SrAu₅ [P6/mmm] | DFT (r2SCAN) | maximum zone-center phonon frequency without the nonanalytic correction 171 cm^-1 | wavenumber of the softest optical phonon 42 cm^-1 | vibrational frequency of strontium moving in phase with its own copies 87 cm^-1